r²SCAN+SOC gives bismuth indium molybdenum oxide (Bi3InMo2O12) (C2/c) an energy separation of the spin-split valence bands of 0.00 meV, a spin-splitting coefficient αVB of 0.00 eV Å, a CB spin splitting of 0.00 meV and a k-linear conduction-band spin-splitting coefficient of 0.00 eV Å. r²SCAN predicts that calcium palladium antimonide (Ca2Pd6Sb) (C2/m) has a V/N of 19 A^3/atom. r²SCAN predicts that NbCoIr2 (Amm2) has a plasma energy ħω_p of 3.27 eV, an rms electron group velocity at EF of 3.76 ×10⁵ m/s, a resistivity–mean free path product (ρλ) of 19.1 ×10⁻¹⁶ Ω m², a min. plasma freq. of 3.13 eV, a maximum plasma frequency of 3.49 eV and a best-axis ρλ of 15.8 ×10⁻¹⁶ Ω m². r²SCAN+U and HSE06 predicts that BaDyFe4O7 (P1) has a frequency ω of the strongest infrared-active mode of 386 1/cm, an intensity of the strongest IR band of 1255 km/mol, an infrared intensity sum of 9106 km/mol and a maximum polar-mode LO frequency ωLO of 649 1/cm. r²SCAN gives Pd2AgZn3 (P4/mmm) a Pd 4d partial density of states at the Fermi level per eV per Pd atom of 0.18, an Ag 4d partial density of states at the Fermi level per eV per Ag atom of 0.043 and a Zn 3d partial density of states at the Fermi level per eV per Zn atom of 0.006. r²SCAN gives strontium indium aluminum oxide (Sr2InAlO5) (Cmc21) (T = 600 K) a κph ∥ a of 4.3 W/m·K, a lattice thermal conductivity along [010] of 1.6 W/m·K and a phonon thermal conductivity parallel to c of 1.8 W/m·K. r²SCAN predicts that the Ta-Co compound Ta3Co (Pm-3n) has an unscreened Drude plasma energy of 3.07 eV, a lowest volume plasmon energy Ep of 21.30 eV, a quasi-static Q_LSPR (−ε1/ε2) at 633 nm of 0.15, a percentage of solar radiation absorbed by an opaque slab of 32 %, a light transmittance τv of a 10 nm layer of 10 % and an average interband dielectric loss factor ε″ over the 800–2500 nm band of 66. r²SCAN predicts that Ag2ZnGeS3Te (Cm) (on the lattice of Ag2ZnSnS3Te) (remark: without LO-TO splitting) has a highest optical phonon frequency at Γ of 333 1/cm. r²SCAN predicts that YFe2Si2B (P4/mmm) has a shear modulus of 82.4 GPa, a Young's modulus (Y) of 208 GPa, a Poisson's ratio of 0.26, a ρ_calc of 5.49 g/cc, a bulk modulus (K) of 147 GPa and a Ranganathan–Ostoja-Starzewski anisotropy index of 1.3. r²SCAN gives cesium rhodium fluoride (Cs3RhF7) (P4/mbm) a magnetic moment per atom of 0.1 Bohr magnetons per atom. r²SCAN gives the (100) face of iridium platinum silicide (IrPt3Si4) (Pm) (top layer a half layer of Pt, then Si) a work function φ of 4.9 eV. r²SCAN+rVV10 predicts that magnesium beryllium tungsten nitride (MgBe2WN4) (I-42m) has a magnetic moment per atom of 0.0 Bohr magnetons per atom. r²SCAN predicts that the Ti-Ni-Rh compound Ti4Ni3Rh2 (C2/m) has a Rh atomic magnetic moment μ(Rh) of -0.04 Bohr magnetons. r²SCAN+rVV10 gives La2NTe (Cccm) an elastic stiffness C11 of 71.3 GPa, an elastic stiffness C12 of 30.8 GPa, an elastic stiffness C13 of 29.6 GPa, an elastic stiffness C22 of 80.6 GPa, an elastic stiffness C23 of 20.8 GPa and an elastic stiffness C33 of 122 GPa. r²SCAN predicts that the Hf-Mo-Pt compound Hf6MoPt (I4/mmm) has an electric field gradient Vzz at Mo of -5.26 ×10²¹ V/m², a molybdenum electric field gradient (EFG) asymmetry parameter of 0.00, an absolute value of eQV_zz/h at the molybdenum nucleus of 2.80 MHz and a highest Mo NQR frequency of 0.839 MHz. r²SCAN+rVV10 with HSE06 band edges gives Te incorporated on the Sb sublattice (Te_Sb) in anti-K2NiF4-type Ca4Sb2O (at the allowed chemical potentials that minimize its formation energy) (remark: further charges may be stable) a formation energy at the VBM for charge state +1 of -1.15 eV and a formation energy at the VBM for charge state 0 of 0.39 eV. r²SCAN predicts that the (10-11) face of strontium manganese nitride (Sr3MnN3) (P63/m) (top layer Sr, then SrN) has a magnetization integrated within the sphere around each topmost Mn atom of 0.82 Bohr magnetons. perturbation theory (r²SCAN+U) predicts that thallium copper oxide (TlCuO) (I-4m2) (temperature: 600, bands: hse06, carriers: electrons, doping: 19) has an ε∞ (AMSET input) of 7.4. r²SCAN predicts that strontium nickel arsenide (SrNi3As2) (C2/m) has a bulk modulus of 80 GPa. r²SCAN+U gives sodium cadmium nickel chloride (Na2CdNiCl6) (R3) a shortest Ni–Cl bond length of 2.43 angstrom, a shortest Cd–Cl bond length of 2.60 angstrom and a shortest Na–Cl bond length of 2.71 angstrom. r²SCAN+rVV10 predicts that C3H3NO2S2 (P21/c) has an electron DOS mass mde of 13 m_0, a conduction-band effective DOS at 300 K of 1.2e+21 per cm³, an energy distance from the lowest conduction band to the next of 0.00 eV, a hole effective mass of 3.4 m_0, a hole density-of-states effective mass of 5.9 m_0 and a Nv at 300 K of 3.6e+20 per cm³. r²SCAN predicts that the Ca-Y-Ga compound CaYGa2 (Fm-3m) has a Re εr at 633 nm wavelength of 7.0 and an imaginary part of the dielectric function at 633 nm of 24. r²SCAN gives NiScIO6 (P-31c) a mh* (ab plane) of 5.6 m_0 and a hole effective mass along the c axis of 2.8 m_0. r²SCAN predicts that the Y-Zr-Pd compound YZr2Pd9 (P4/mmm) has a V/N of 16 A^3/atom.